* F2 Ho2 O1 Se1 in P6$_3$/m, No. 176: DFT (r2SCAN) root mean square atomic displacement (F, ∥ c, 298 K) 0.085 Å, √⟨u_⊥c²⟩ of F at 298 K 0.087 Å
* RbVO3 in Pbcm, electrons: r2SCAN + spin-orbit coupling (remark: The electrons are so heavy that they may hop rather than move in bands, which the calculation assumes) thermopower at 300 K for a doping level of 1e+18 cm⁻³ -746 uV/K, thermopower at 300 K for a doping level of 1e+19 cm⁻³ -548 uV/K, thermopower at 300 K for a doping level of 1e+20 cm⁻³ -354 uV/K, thermopower at 300 K for a doping level of 1e+21 cm⁻³ -182 uV/K
* CsNiTiOF5 in Imma: r2SCAN+U formation energy -3.1 eV atom⁻¹
* vanadium boride (VB$_3$) in C2/m, No. 12: DFT (r2SCAN) zz component of the V electric-field-gradient tensor in its principal axis system -3.71 ×10²¹ V/m², EFG asymmetry parameter η at the V site 0.29, absolute value of eQV_zz/h at the vanadium nucleus 4.66 MHz, frequency of the uppermost V NQR line 0.990 MHz
* lanthanum iron aluminum oxide (La$_2$FeAlO$_6$) in R$\bar{3}$, No. 148: r2SCAN+U theoretical minimum vertical gap between the valence and conduction bands 2.67 eV
* calcium platinum germanide (CaPt$_2$Ge) in Cmcm, No. 63: DFT (r2SCAN) zz component of the Ca electric-field-gradient tensor in its principal axis system -1.73 ×10²¹ V/m², EFG asymmetry parameter η at the Ca site 0.26, absolute value of eQV_zz/h at the calcium nucleus 1.71 MHz, frequency of the uppermost Ca NQR line 0.364 MHz, zz component of the Ge electric-field-gradient tensor in its principal axis system 3.90 ×10²¹ V/m²
* CrSi in P213: DFT (PBE) net spin moment 0.2 μB per atom
* Cd4 O1 S3 in Pmn2$_1$, No. 31: DFT (r2SCAN) Fröhlich coupling constant α for electrons 0.533, binding energy of the electron polaron 22 meV, electron polaron mass 0.16 m_0, Frohlich coupling strength for holes 1.43, hole polaron binding energy 59 meV, average LO phonon energy 41 meV
* Si1 Te1 in Pnma, No. 62: HSE06+D3 V/N 25 A^3/atom
* mercury bismuth antimonide (HgBiSb) in P2$_1$/m, No. 11: r2SCAN+rVV10 imaginary part of the interband dielectric function at 0.5 eV 0.57, imaginary part of the interband dielectric function at 0.75 eV 1.8, imaginary part of the interband dielectric function at 1 eV 8.7, imaginary part of the interband dielectric function at 1.25 eV 11, imaginary part of the interband dielectric function at 1.5 eV 15, imaginary part of the interband dielectric function at 2 eV 21
* palladium platinum phosphide (PdPt$_2$P$_6$) in P2$_1$/c, No. 14: r2SCAN+rVV10 mass density 8.09 g/cm^3, ΔE vs. competing phases 16 meV per atom, cohesive energy E$_c$ 4.90 eV atom⁻¹
* Ge1 Pb7 Sn8 in P$\bar{4}$, No. 81, (110) biaxial strain, ε = -1.6%: WC density of electronic states g(E) within roughly 0.4 eV on either side of the Fermi level 0.191 states/eV per atom
* CsCl-type PbS: hybrid DFT (HSE06) theoretical bandgap 0.0 eV [experiment: PbS (Fm-3m): band gap = 0.4 eV (298 K)]
* cesium scandium chloride (Cs$_3$Sc$_2$Cl$_9$) in R$\bar{3}$c, No. 167: r2SCAN+rVV10 root mean square atomic displacement (Cs, ∥ c, 298 K) 0.171 Å, √⟨u_⊥c²⟩ of Cs at 298 K 0.152 Å, root mean square atomic displacement (Sc, ∥ c, 298 K) 0.126 Å, √⟨u_⊥c²⟩ of Sc at 298 K 0.123 Å, root mean square atomic displacement (Cl, ∥ c, 298 K) 0.152 Å, √⟨u_⊥c²⟩ of Cl at 298 K 0.148 Å
* Sc3GaO6 in R-3: phonons at Γ and the response to a field (r2SCAN) static permittivity entered in the AMSET transport calculation 13.9, effective PO phonon energy ħω_PO 85 meV
* SrMg$_9$Pd$_2$ intermetallic in I4$_1$/amd, No. 141: DFT (r2SCAN) volume-normalised absorption cross-section of a small spherical particle in water over 400–700 nm 22 μm²/μm³, volume-normalised absorption cross-section of a small spherical particle in water over 700–1350 nm 2.8 μm²/μm³
* alpha-GdB$_3$O$_6$, 300 K: DFT (r2SCAN) κ$_L$ along a in a single 100 nm grain 4.6 W/m-K, lattice thermal conductivity κ$_L$ of an individual 100 nm crystallite along the b axis 1.9 W/m-K, intragrain lattice thermal conductivity along c for a grain size of 100 nm 2.2 W/m-K
* film of Zr$_5$Si$_3$ on Si(110), with As segregation: DFT (r2SCAN) interfacial energy σ 0.71 J/m^2
* NbV2Al in P4/mmm: DFT (r2SCAN) maximum sphere-projected spin moment 1.94 μB, energy by which the best altermagnetic configuration is favored over the best non-altermagnetic one -208 meV per magnetic atom
* magnesium platinum gallium germanide (Mg$_3$PtGa$_3$Ge$_2$) in P$\bar{6}$2m, No. 189, (10$\bar{1}$0) surface plane, 11.7 Å thick layer: DFT (r2SCAN) density of electronic states g(E) within roughly 0.2 eV on either side of the Fermi level 0.217 states/eV per atom
* Cd3 Se2 Te3 Zn2 in Imm2, No. 44, at 2 GPa: DFT (r2SCAN) (remark: without LO-TO splitting) highest-frequency Γ mode without LO–TO splitting 205 1/cm
* dysprosium nickel germanide (DyNiGe$_2$) in Cmcm, No. 63: DFT (r2SCAN) shear elastic modulus 46 GPa, elastic modulus (E) 122 GPa
* manganese cobalt germanide (MnCoGe) in P3m1, No. 156: DFT (r2SCAN) a-axis thermal pressure coefficient at 300 K 5.8 MPa/K, thermal pressure coefficient along the b axis at 300 K 5.8 MPa/K, c-axis thermal pressure coefficient at 300 K 2.7 MPa/K
* H1 I1 Na2 S1 in P2$_1$/m, No. 11: hybrid DFT (HSE06) theoretical bandgap 4.5 eV
* TiNi2As2 in P-3m1: hybrid DFT (HSE06) wavenumber of the lowest-lying optical phonon at the Brillouin zone centre (negative if imaginary) 86.13 1/cm
* La2NiRu2 in Immm: DFT (r2SCAN) resistivity–mean free path product along the worst axis 28.9 ×10⁻¹⁶ Ω m²
* quartz (SiO$_2$) in P3$_2$21, No. 154, V$_\text{O}$-Zr$_\text{Si}$ complex: DFT (r2SCAN) (0/-1) level relative to the valence band maximum 5.85 eV
* LaIn$_2$Al intermetallic in P4/mmm, No. 123: DFT (r2SCAN) 5d-projected local density of states at the Fermi level per eV per lanthanum atom 0.62, 4f-projected local density of states at the Fermi level per eV per lanthanum atom 0.15, 5s-projected local density of states at the Fermi level per eV per indium atom 0.11, 5p-projected local density of states at the Fermi level per eV per indium atom 0.30, 3p-projected local density of states at the Fermi level per eV per aluminum atom 0.36
* I41md NbP(101) on F-43m CdS(110): r2SCAN+rVV10 with HSE06 band edges (remark: this method failed a lab check: a barrier's change between two metals on one substrate) Φ$_{Bn}$ 0.16 eV, Φ$_{Bp}$ 1.95 eV
* hafnium vanadium germanide (Hf$_3$V$_2$Ge$_3$) in P6$_3$/mcm, No. 193: DFT (r2SCAN) g(E$_F$) 0.38 per eV per atom
* Na2 O7 Sb4 in C2/c, No. 15, antimony-121 Mössbauer spectra: DFT (r2SCAN) average Mössbauer isomer shift (IS) referenced to InSb -2.27 mm/s
* Ga1 Se1 Si1 in R$\bar{3}$m, No. 166, (0001) surface plane, top layer Se, then Ga: r2SCAN+rVV10 surface formation energy 0.1 J/m^2